First-principles data

Task: estimate the r²SCAN with HSE06 band edges result for ZrW2 on GaN(10-10) (remark: this method failed its lab check).
Answer: electron barrier 0.59 eV and hole barrier 2.56 eV

Q: What does r²SCAN+rVV10 with HSE06 band edges give for TiAl(101) on Ca-ended CaTiO3(010) (orthorhombic perovskite structure)?
A: The electron barrier is 0.24 eV.

Q: What does HSE06 hybrid DFT give for C49-TiSi2(131)/Si(111) interface with Al substituted for Si (1.3×10¹⁴ cm⁻²) (remark: an idealized interface; the same calculation in r2SCAN failed its lab check)?
A: The electron barrier is 0.79 eV and the hole barrier is 0.36 eV.

Task: estimate the r²SCAN+rVV10 with HSE06 band edges result for a fcc Pt(100)/β-SiB3(110) stack, coincidence cell 2 (remark: this method failed a lab check: a barrier's change between two metals on one substrate).
Answer: electron barrier 0.961 eV and hole barrier 1.23 eV

Task: estimate the r²SCAN+rVV10 with HSE06 band edges result for a hexagonal NiAs(10-10)/cubic YN(100) stack (remark: this method failed a lab check: a barrier's change between two metals on one substrate).
Answer: electron barrier 0.103 eV and hole barrier 0.962 eV

Q: What does r²SCAN with HSE06 band edges give for ZrCr2 on F-terminated diamond(100) (remark: this method failed its lab check)?
A: The electron barrier is 0.32 eV and the hole barrier is 4.97 eV.

Task: estimate the r²SCAN+rVV10 with HSE06 band edges result for Pm-3m CuAu3(110) on F-43m InP(110) (remark: this method failed a lab check: a barrier's change between two metals on one substrate).
Answer: electron barrier 0.382 eV and hole barrier 1.00 eV

Task: estimate the r²SCAN+rVV10 with HSE06 band edges result for P6/mmm NbB2(10-11) on I41/amd YVO4(110) (remark: this method failed a lab check: a barrier's change between two metals on one substrate).
Answer: electron barrier 0.411 eV and hole barrier 4.04 eV

Task: estimate the r²SCAN with HSE06 band edges result for Y3Si5 on GaAs(001) (remark: this method failed a lab check: a barrier's change between two contacts on one III–V crystal; this method failed a lab check: a barrier's change between two nitrides or other such compounds on Si or Ge).
Answer: electron barrier 0.38 eV and hole barrier 0.85 eV

Task: estimate the r²SCAN+rVV10 with HSE06 band edges result for the Mg(0001)/X1 oxyorthosilicate-type La2SiO5(−101) interface.
Answer: electron barrier 1.65 eV

Task: estimate the r²SCAN+rVV10 with HSE06 band edges result for a L21 Co2MnGe(111)/trigonal BaMg2As2(0001) stack (remark: this method failed a lab check: a barrier's change between two metals on one substrate).
Answer: electron barrier 0.128 eV and hole barrier 1.45 eV

Q: What does r²SCAN+rVV10 with HSE06 band edges give for a cubic YP(100)/trigonal TiS2(0001) stack (remark: this method failed a lab check: a barrier's change between two metals on one substrate)?
A: The electron barrier is 0.260 eV and the hole barrier is 0.355 eV.

Task: estimate the r²SCAN+rVV10 with HSE06 band edges result for a hexagonal TaB2(10-11)/cubic ZnS(110) stack (remark: this method failed a lab check: a barrier's change between two metals on one substrate).
Answer: electron barrier 1.21 eV and hole barrier 2.20 eV

Task: estimate the r²SCAN with HSE06 band edges result for RhGa on Si(111) (remark: this method failed its lab check).
Answer: electron barrier 0.76 eV and hole barrier 0.36 eV

Q: What does r²SCAN+rVV10 with HSE06 band edges give for monolayer WSSe (Se side down) on V(110) (remark: this method failed a lab check: a barrier's change between two contacts, against spectra)?
A: The electron barrier is 0.98 eV and the hole barrier is 0.95 eV.

Task: estimate the r²SCAN+rVV10 with HSE06 band edges result for a hexagonal LiPd(10-11)/orthorhombic SrV2O6(001) stack (remark: this method failed a lab check: a barrier's change between two metals on one substrate).
Answer: electron barrier 0.57 eV and hole barrier 3.64 eV

Task: estimate the r²SCAN+rVV10 with HSE06 band edges result for a L12 NbRh3(111)/tetragonal SrCu2O2(100) stack (remark: this method failed a lab check: a barrier's change between two metals on one substrate).
Answer: electron barrier 1.66 eV and hole barrier 1.44 eV

Q: What does r²SCAN+rVV10 with HSE06 band edges give for P42/n Nb3Si(100) on I41/a CaWO4(001) (remark: this method failed a lab check: a barrier's change between two metals on one substrate)?
A: The electron barrier is 1.13 eV and the hole barrier is 4.45 eV.

Q: What does r²SCAN+rVV10 with HSE06 band edges give for a tetragonal CoPt(100)/cubic ZrO2(110) stack (remark: this method failed a lab check: a barrier's change between two metals on one substrate)?
A: The electron barrier is 1.50 eV and the hole barrier is 3.50 eV.

Q: What does r²SCAN+rVV10 with HSE06 band edges give for P-62m TaN(10-11) on P-43m Cu3VSe4(110) (remark: this method failed a lab check: a barrier's change between two metals on one substrate)?
A: The electron barrier is 0.65 eV and the hole barrier is 1.05 eV.

Task: estimate the r²SCAN+rVV10 with HSE06 band edges result for ML WSe2 on a Td-MoTe2 electrode (remark: this method failed a lab check: a barrier's change between two contacts, against spectra).
Answer: electron barrier 1.192 eV and hole barrier 0.557 eV

Task: estimate the r²SCAN+rVV10 with HSE06 band edges result for Fd-3m LuIr2(111) on R-3c Al2O3(01-12) (remark: this method failed a lab check: a barrier's change between two metals on one substrate).
Answer: electron barrier 3.69 eV and hole barrier 4.50 eV

Task: estimate the r²SCAN+rVV10 with HSE06 band edges result for a hexagonal Y5Ge3(0001)/monoclinic Ba2Bi2O5(10-1) stack (remark: this method failed a lab check: a barrier's change between two metals on one substrate).
Answer: electron barrier 0.06 eV and hole barrier 2.66 eV

Q: What does r²SCAN+rVV10 with HSE06 band edges give for an oP10-CrB4(101)/cubic ZnS(110) stack, coincidence cell 2 (remark: this method failed a lab check: a barrier's change between two metals on one substrate)?
A: The electron barrier is 1.22 eV and the hole barrier is 2.19 eV.

Q: What does r²SCAN+rVV10 with HSE06 band edges give for P63/mmc Hf(0001) on Fm-3m HfO2(111) (remark: this method failed a lab check: a barrier's change between two metals on one substrate)?
A: The electron barrier is 0.92 eV and the hole barrier is 4.52 eV.
In experiments on Hf on HfO2, the Schottky barrier for electrons is 2.15 eV (passive film grown on the metal, in electrolyte, internal photoemission).

Task: estimate the r²SCAN+rVV10 with HSE06 band edges result for the Ru(0001)/scheelite-type HfGeO4(001) interface.
Answer: electron barrier 2.07 eV

Task: estimate the r²SCAN+rVV10 with HSE06 band edges result for monolayer WSi2N4 on Ir(111) (remark: this method failed a lab check: a barrier's change between two contacts, against spectra).
Answer: electron barrier 1.805 eV and hole barrier 0.889 eV

Task: estimate the r²SCAN+rVV10 with HSE06 band edges result for the Cr(110)/ZrO2(110) (polar orthorhombic hafnia type) interface.
Answer: electron barrier 1.36 eV

Task: estimate the r²SCAN+rVV10 with HSE06 band edges result for a tetragonal Sn(110)/monoclinic Mg3P2O8(011) stack (remark: this method failed a lab check: a barrier's change between two metals on one substrate).
Answer: electron barrier 2.78 eV and hole barrier 4.46 eV

Task: estimate the r²SCAN with HSE06 band edges result for Pd5B2 on AlN(0001) (remark: this method failed its lab check).
Answer: electron barrier 2.84 eV and hole barrier 2.76 eV

Q: What does r²SCAN with HSE06 band edges give for V3Si on Si(111), with segregated Ca (remark: this method failed its lab check)?
A: The electron barrier is 0.26 eV and the hole barrier is 0.86 eV.

Task: estimate the r²SCAN+rVV10 with HSE06 band edges result for a face-centered cubic Ag(100)/cubic SrTe(100) stack (remark: this method failed a lab check: a barrier's change between two metals on one substrate).
Answer: electron barrier 0.644 eV and hole barrier 1.55 eV